When Ca3PtSi5 [P-62m] is calculated with DFT (r2SCAN), the volume of the unit cell (9 atoms) is 185.8 Å³.

We ran DFT (PBEsol) on Nb4W2CoNi [R-3m] and found that its volume of the unit cell (hexagonal axes) is 369.3 Å³ and its number of atoms in the cell is 24.

When In₅P₂N₂Sb [#8] is calculated with DFT (PBEsol), the volume of the unit cell is 444.9 Å³ and the number of formula units Z is 2.

When PaN [Fm-3m] is calculated with DFT (r2SCAN), the volume of the unit cell (Z = 4) is 121.0 Å³.